Ba2Br5 (Ibam, orthorhombic) by r2SCAN+SOC -> unit cell volume 928.6 Å³, number of formula units Z 4, volume per atom 33.16 Å³
WNi3 (I4/mmm, tetragonal) by AM05 -> unit cell volume 91.58 Å³, number of formula units Z 2
CdHgZn4Se6 (P3m1, trigonal) by PET-OMat-S+D3(BJ) (machine-learned potential) -> volume of the conventional unit cell (Z = 1) 296.7 Å³
Rb2Ni2(SeO3)3 (R3m, rhombohedral) by r2SCAN+U -> unit cell volume (hexagonal axes) 716.6 Å³, number of atoms in the cell 48, volume per atom 14.93 Å³
BaLaGa4 (P6/mmm, hexagonal) by HSE06 hybrid DFT -> unit cell volume 158.9 Å³, number of formula units Z 1
Sc4InAl3N8 (P2/m, monoclinic) by r2SCAN meta-GGA -> unit-cell volume 167.9 Å³, number of formula units Z 1, volume per atom 10.49 Å³
tetragonal LaVO4 (I41/amd) by DFT (PBEsol) -> unit cell volume 358.3 Å³, number of atoms in the cell 24
TlMgInI2Br4 (C2, monoclinic) by HSE06 hybrid DFT -> unit cell volume (Z = 2) 668.4 Å³, volume per atom 37.13 Å³
Mg3ZnO4 (I4/mmm, tetragonal) by rigid-ion Morse (force field) -> cell volume (32 atoms) 301.1 Å³
CsRbH2 (R-3m, rhombohedral) by PET-OMAD-S+D3(BJ) (machine-learned potential) -> volume of the conventional unit cell (hexagonal axes, 12 atoms) 314.1 Å³
AgPdMn2As2 (P-4m2, tetragonal) by DFT (PBEsol) (remark: not the ground state) -> unit cell volume 96.23 Å³, number of formula units Z 1
Eu2RuIrGe2 (Pmc21) by PBE+U -> volume of the conventional unit cell 244.9 Å³, number of formula units Z 2, volume per atom 20.41 Å³